DFT results

thulium magnesium germanide Tm2MgGe2 in No. 127 by DFT (r2SCAN) -> conventional cell volume 212.9 Å³, number of atoms in the cell 10
calcium rhodium silver nitride Ca2RhAgN in No. 123 by DFT (LDA) -> unit-cell volume (Z = 1) 89.36 Å³, volume per atom 17.87 Å³
barium aluminum oxide Ba2Al2O5 in No. 123 by DFT-PBEsol -> unit-cell volume (9 atoms) 118.3 Å³, volume per atom 13.14 Å³
Nb2Se3Te in No. 187 by rVV10 -> unit cell volume 290.3 Å³, number of formula units Z 2, volume per atom 24.19 Å³
alpha-SnO in No. 129 by rev-vdW-DF2 -> unit cell volume 71.65 Å³, number of formula units Z 2
lithium tantalum oxide Li8TaO6 in No. 148 by PET-OMat-S (machine-learned potential) -> unit-cell volume (hexagonal axes) 398.5 Å³, number of atoms in the cell 45
GaCr4C2As in No. 194 by DFT (r2SCAN) -> unit cell volume (16 atoms) 192.0 Å³
KO3Cl in R3m by DFT-PBE -> unit cell volume (hexagonal axes, 15 atoms) 269.6 Å³, volume per atom 17.97 Å³
BeZnGeTe4 in I-4 by DFT (r2SCAN) -> unit cell volume 402.4 Å³, number of formula units Z 2
Sc2AgCu intermetallic in No. 63 by DFT (r2SCAN) -> unit cell volume 296.9 Å³, number of atoms in the cell 16
MoPd3 intermetallic in No. 139 by DFT-PBEsol -> volume of the unit cell (8 atoms) 116.1 Å³
Sr2AuP in R-3m by DFT (r2SCAN) -> unit-cell volume (hexagonal axes) 378.4 Å³, number of formula units Z 3
Hf3TiN4 in P4/mmm by hybrid DFT (HSE06) -> volume of the conventional unit cell 88.84 Å³, number of formula units Z 1
MnP4O11 in No. 14 by r²SCAN+U -> cell volume V 887.7 Å³, number of formula units Z 4
Ga2MnSiO6 in No. 187 by DFT-PBEsol -> cell volume (Z = 1) 104.7 Å³
silver ruthenium oxide Ag8Ru8O27 in No. 1 by DFT (r2SCAN) -> unit cell volume (Z = 1) 505.2 Å³
R8 Sn in No. 148 by DFT-PBEsol -> volume of the conventional unit cell (hexagonal axes) 724.7 Å³, number of atoms in the cell 24
Hg3BeS3Te in No. 25 by DFT-PBEsol -> unit cell volume 163.5 Å³, number of atoms in the cell 8, volume per atom 20.44 Å³
CdSnAs2 in R-3m by PET-OMAD-S (machine-learned potential) -> unit-cell volume (hexagonal axes) 267.9 Å³, number of formula units Z 3, volume per atom 22.32 Å³
rubidium sodium lithium telluride RbNaLi2Te2 in No. 99 by PET-OMat-S (machine-learned potential) -> conventional cell volume 186.7 Å³, number of atoms in the cell 6
Ba2La4Al3Ti2WO18 in P-3 by hybrid DFT (HSE06) -> volume of the unit cell (Z = 1) 355.5 Å³
magnesium platinum hydride MgPtH4 in No. 71 by DFT-PBEsol -> cell volume V 113.9 Å³, number of atoms in the cell 12, volume per atom 9.494 Å³
demicheleite-(I) (BiSI) in No. 62 by rVV10 -> conventional cell volume (12 atoms) 383.3 Å³
magnesium zinc arsenide Mg5ZnAs4 in No. 156 by r²SCAN+rVV10 -> unit cell volume 204.1 Å³, number of formula units Z 1, volume per atom 20.41 Å³
ZrNiAl intermetallic in No. 189 by PET-MAD-S 1.6 (machine-learned potential) -> conventional cell volume 143.2 Å³, number of formula units Z 3
Si3C2Ge in No. 119 by PET-MAD-S 1.6 (machine-learned potential) -> conventional cell volume 157.4 Å³, number of formula units Z 2, volume per atom 13.12 Å³
calcium vanadium oxide CaV2O6 in No. 12 by BLYP (remark: it relaxed far from the starting structure) -> unit cell volume 290.5 Å³, number of formula units Z 2
LaAu3Cu2 intermetallic in No. 191 by DFT (r2SCAN) -> volume of the conventional unit cell 113.3 Å³, number of atoms in the cell 6, volume per atom 18.89 Å³
strontium lanthanum molybdenum oxide Sr3LaMo3O12 in No. 2 by hybrid DFT (HSE06) -> unit cell volume (Z = 2) 489.1 Å³, volume per atom 12.87 Å³
L12 Ni3Ge in No. 221 by DFT (LDA) -> unit-cell volume 42.59 Å³, number of atoms in the cell 4
BaPbPI in Pmm2 by DFT-PBE -> cell volume 196.3 Å³, number of formula units Z 1
SnSi2Ge2 in No. 8 by GFN1-xTB (tight binding) -> unit-cell volume 492.8 Å³, number of formula units Z 4